Computed values

crystal; symmetry; method; phonon contribution to the Helmholtz free energy (T = 50 K) [meV atom⁻¹]; phonon contribution to the Helmholtz free energy (T = 100 K) [meV atom⁻¹]; phonon contribution to the Helmholtz free energy (T = 200 K) [meV atom⁻¹]; phonon contribution to the Helmholtz free energy (T = 298 K) [meV atom⁻¹]; phonon contribution to the Helmholtz free energy (T = 600 K) [meV atom⁻¹]; phonon contribution to the Helmholtz free energy (T = 1000 K) [meV atom⁻¹]
HfTi7N8; Fm-3m; r2SCAN; 71; 70; 63; 50; -26; -183